With PET-MAD-S 1.6+D3(BJ) (machine-learned potential), we obtain for a sheet of Ga3Te2Se (Cm) (1 layer) a cleaving energy of 0.26 J/m². Calculations on a sheet of HfPtS2Te2 (Pm) (1 layer) with PBE+D3(BJ) yield a cleaving energy of 0.53 J/m². Calculations on a sheet of trigonal nickel thiogallate (P-3m1) (layer count 1) with MACE-MPA-0+D3(BJ) (machine-learned potential) (remark: not the ground state) yield a cleaving energy of 0.32 J/m². With PBE+D3(BJ), we obtain for a sheet of monoclinic HfSe4Ta (C2/m) (2 layers thick) a cleaving energy of 0.55 J/m². With PBE+D3(BJ), we obtain for a sheet of monoclinic MoNbS4 (Cm) (layer count 1) a cleaving energy of 0.59 J/m². With PBE+D3(BJ), we obtain for a sheet of HfZrS4 (C2/m) (2 layers) a cleaving energy of 0.43 J/m². With rev-vdW-DF2, we obtain for a sheet of WMoO6 (Pm) (2 layers) a cleaving energy of 0.32 J/m². With r2SCAN+D3(BJ), we obtain for a sheet of Sn3SSe5 (Cm) (2 layers) a cleaving energy of 0.30 J/m². Calculations on a sheet of PbBr2 (P-3m1) (3 layers) with rev-vdW-DF2 yield a cleaving energy of 0.18 J/m². Calculations on a sheet of monoclinic ordered HfTe1.5S1.5 (Pm) (2 layers thick) with PBE+D3(BJ) (remark: doubtful) yield a cleaving energy of 0.34 J/m². Calculations on a sheet of hexagonal gallium monosulfide (P63mc) (2 layers thick) with PBE+D3(BJ) yield a cleaving energy of 0.30 J/m². With DFT (LDA), we obtain for a sheet of germanane (germanium monohydride) (P-3m1) (layer count 1) a cleaving energy of 0.16 J/m². With PET-OMat-S+D3(BJ) (machine-learned potential), we obtain for a sheet of rhombohedral MoSTe (R3m) (2 layers thick) a cleaving energy of 0.68 J/m². Calculations on a sheet of monoclinic F6SnZr (P2/c) (2 layers thick) with rev-vdW-DF2 yield a cleaving energy of 0.47 J/m². With PBE+D3(BJ), we obtain for a sheet of trigonal Pt3S8Sn (P-3m1) (layer count 1) a cleaving energy of 0.48 J/m². Calculations on a sheet of trigonal Se8Sn3Zr (P-3m1) (layer count 1) with r2SCAN+D3(BJ) yield a cleaving energy of 0.31 J/m². With r2SCAN+D3(BJ), we obtain for a sheet of monoclinic ordered In0.25Ga0.75Se (Cm) (2 layers thick) a cleaving energy of 0.26 J/m². Calculations on a sheet of tetragonal CuO2Sn (P4mm) (layer count 1) with DFT (LDA) (remark: doubtful: it includes the strain energy of another functional's geometry) yield a cleaving energy of 0.18 J/m². With DFT (LDA), we obtain for a sheet of trigonal HfSeTe (P-3m1) (4 layers thick) a cleaving energy of 0.34 J/m². Calculations on a sheet of monoclinic ordered W0.5Mo0.5SeTe (Pm) (layer count 1) with PBE+D3(BJ) yield a cleaving energy of 0.54 J/m². Calculations on a sheet of monoclinic ordered MoS1.5Te0.5 (Cm) (2 layers thick) with r2SCAN+D3(BJ) yield a cleaving energy of 0.45 J/m². With SevenNet-0+D3(BJ) (machine-learned potential), we obtain for a sheet of monoclinic antimony(III) sulfide (C2/m) (2 layers thick) a cleaving energy of 0.38 J/m². Calculations on a sheet of litharge (lead monoxide) (2 layers thick) with rev-vdW-DF2 yield a cleaving energy of 0.29 J/m². Calculations on a sheet of monoclinic tungsten sulfide selenide (C2/m) (layer count 1) with SevenNet-0+D3(BJ) (machine-learned potential) yield a cleaving energy of 0.52 J/m².